At the TPSS level, C3 Si1 Ta4 (space group Pmm2) shows a formation energy from the elements of -0.12 eV per atom.
At the r²SCAN level, Ca2 O6 Se1 Zn1 (space group R-3) shows a formation energy from the elements of -2.03 eV per atom.
According to r²SCAN, Hg3 S2 Se2 Zn1 (space group P3m1) has a formation energy from the elements of -0.34 eV per atom.
At the GGA-PBEsol level, Pd2 S2 Se1 Te1 (space group P2₁) (2 + 2 superlattice) shows a formation energy from the elements of -0.28 eV per atom.
According to GGA-PBEsol, Br2 Cl4 In1 Li1 Rb2 (space group P-1) has a formation energy from the elements of -1.64 eV per atom.
According to HSE, Au1 La1 Sb2 (space group P4/nmm) has a formation energy from the elements of -0.89 eV per atom.
According to r²SCAN, Be3 Te4 Zn1 (space group I-42m) has a formation energy from the elements of -0.48 eV per atom.
According to r²SCAN+D4, La2PtBiSb (space group P3m1) has a formation energy from the elements of -1.27 eV per atom.
At the GGA-PBEsol level, Na3Ba2CaP2Bi (space group Amm2) shows a formation energy from the elements of -0.76 eV per atom.
At the r²SCAN level, ScPt2Zn (space group I4/mmm) shows a formation energy from the elements of -1.05 eV per atom.
According to GGA-PBEsol, FePt2Ni (space group P4/mmm) has a formation energy from the elements of -0.16 eV per atom.
According to vdW-DF3-opt1, Ge1 Se2 Zn1 (space group P3m1) has a formation energy from the elements of -0.41 eV per atom.
According to r²SCAN, Cs1 Eu1 O2 (space group P6₃/mmc) has a formation energy from the elements of -2.46 eV per atom.
According to r²SCAN+rVV10, As1 Ba3 N1 (space group C2/m) has a formation energy from the elements of -1.07 eV per atom.
At the r²SCAN level, Ni2 Si2 Sr1 (space group Fddd) shows a formation energy from the elements of -0.55 eV per atom.
At the SevenNet-0 (machine-learned potential) level, CsBe4Bi3 (space group P4/mmm) shows a formation energy from the elements of 0.26 eV per atom.